We ran r2SCAN+U on TmMnO3 (P63cm) and found that its bulk modulus B_0 is 177 GPa.
We ran r2SCAN on MgNbRuIr (F-43m) and found that its average net Bader charge per Mg atom is 1.61 e, its average net Bader charge per Nb atom is 1.40 e, its average net Bader charge per Ru atom is -1.08 e and its average net Bader charge per Ir atom is -1.93 e.
When Ba₂LaNbO₆ (C2/m, monoclinic) is calculated with r2SCAN, the magnetic moment per atom is 0.0 μ_B/atom.
When a (107)-oriented Ta₂Nb₂Pd surface (I4/mmm, tetragonal) is calculated with r2SCAN, the WF is 4.2 eV.
When Cd₆SSe₄Te (C2, monoclinic) is calculated with Stillinger-Weber (force field), the bulk modulus B_0 is 53 GPa.
When Sc₃Hf₂N (P6₃/mmc, hexagonal) is calculated with r2SCAN, the calculated energy gap is 0.0 eV.
We ran PBEsol on Mo₂RhCu (Pmmm, orthorhombic) and found that its polycrystalline shear wave velocity is 3.160 km s⁻¹ and its θ_D^el is 438.8 K.
When EuBrI (Pnma, orthorhombic) is calculated with rev-vdW-DF2+U, the largest single-site spin moment (m_max) is 6.754 μB.